PtO2 [#12]; r²SCAN; unit cell volume (42 atoms): 491.0 Å³; volume per atom: 11.69 Å³
K3YF6 [#14]; r²SCAN; unit cell volume: 369.8 Å³; number of formula units Z: 2
KSr2AsCl2 [#187]; GGA-PBEsol; unit cell volume: 185.2 Å³; number of formula units Z: 1
GeTe [#216]; LDA; unit cell volume (Z = 4): 281.6 Å³
Sr2BeO3 [Cmce]; r²SCAN+rVV10; unit cell volume: 628.3 Å³; number of atoms in the cell: 48; volume per atom: 13.09 Å³
RbScI4O12 [C2]; MACE-MPA-0 (machine-learned potential); unit cell volume (Z = 2): 692.0 Å³
Zn2F3I [#8]; r²SCAN+rVV10; unit cell volume (12 atoms): 254.1 Å³
Ni6BBi2 [#225]; GGA-PBEsol; unit cell volume: 462.1 Å³; number of formula units Z: 4
Hf2CN [#166]; r²SCAN+rVV10; unit cell volume (hexagonal axes, 12 atoms): 143.8 Å³
Nd3Ac5O12 [#156]; r²SCAN; unit cell volume (Z = 1): 345.8 Å³
HfPtS2Se2 [#6]; LDA; unit cell volume: 121.7 Å³; number of atoms in the cell: 6
TaRuCo2 [#139]; GGA-PBEsol; unit cell volume: 100.5 Å³; number of atoms in the cell: 8
TiNiAl3 [Cmcm]; GGA-PBEsol; unit cell volume: 286.7 Å³; number of formula units Z: 4
BC [#216]; r²SCAN; unit cell volume (Z = 4): 54.08 Å³; volume per atom: 6.760 Å³
Y2GeO5 [#62]; r²SCAN; unit cell volume: 417.9 Å³; number of formula units Z: 4
ScSe5 [#63]; r²SCAN+D3(BJ); unit cell volume: 617.8 Å³; number of formula units Z: 4